Simulation summary

Cs2HfF6 (space group P-3m1)
functional: DFT-HSE06
total spin moment: 0.00 μB/formula unit

MnRhO4 (space group Cmmm)
functional: r²SCAN+U
magnetic moment: 2.09 μB/formula unit

Tl2GeTe5 (space group P4/mbm)
functional: r²SCAN+rVV10
total spin moment per formula unit: 0.00 μB

Ga₁₆La₈O₃₅Te (space group Cm)
functional: r²SCANh
total spin moment per formula unit: 0.00 μB

Mn₃Rb₂S₄ (space group Cm)
functional: DFT-r2SCAN
magnetic moment per formula unit: 0.00 μB

FeRbBrCl₂ (space group I4/mcm)
functional: DFT-r2SCAN
total magnetic moment per formula unit: 0.00 μB

Pb(SCN)2 (space group C2/c)
functional: r²SCAN+rVV10
magnetic moment: 0.00 μB per formula unit

CuNiLaGe₂ (space group I4̄m2)
functional: r²SCAN+rVV10
net moment: 0.00 μB/formula unit

Cs₂PdBr₄ (cesium tetrabromopalladate) (space group P4/mmm)
functional: r²SCAN+rVV10
net moment per formula unit: 0.00 μB

NpOBr (space group P4/nmm)
functional: DFT-r2SCAN
total spin moment per formula unit: 0.00 μB

Hg₂Rh₂Mg₃Sm (space group P4/mmm)
functional: DFT-r2SCAN
remark: 4f moments left out
total spin moment: 0.00 μB/formula unit

NiMnSTe (space group R3m)
functional: TM
remark: other calculations of this phase find no net moment
total magnetic moment: 3.56 μB per formula unit